Formula	Functional	Result
Y2O3 containing an isolated gallium atom at chemical potential Δμ(O) = −2 eV	HSE	trap depth of the first electron 0.479 eV; optical trap depth E_opt for the first electron 2.17 eV; defect correlation energy U -0.780 eV; binding energy 0.000 eV
threefold vacancy beside Ti and Mg in polar HfO2 at Δμ(O) = −2 eV	VASP (PBEsol, Makov-Payne)	trap depth of the first electron 1.50 eV; first-electron lattice relaxation energy E_rel 0.819 eV; defect correlation energy U 0.734 eV; binding energy 1.89 eV